r²SCAN+D4 run on LaO(NO3) (Pmmn) finished: net moment per formula unit = 0.00 μB
r2SCAN run on Sr3O(O2)2 (C2/m) finished: net moment per formula unit = 0.00 μB
r2SCAN run on Sc3C4 (Cmcm) finished: net moment per formula unit = 0.00 μB
r²SCAN+rVV10 run on TlAlS2 (C2/c) finished: net moment per formula unit = 0.00 μB
PBEsol run on RhCoZnSn (F-43m) finished: net moment per formula unit = 0.23 μB
r2SCAN run on ScMnSi2 (Pbam) finished: net moment per formula unit = 0.00 μB
r2SCAN run on Si3As16 (I-42d) finished: net moment per formula unit = 0.00 μB
HSE06 run on Ruddlesden-Popper Ba2ZrO4 (I4/mmm) finished: net moment per formula unit = 0.00 μB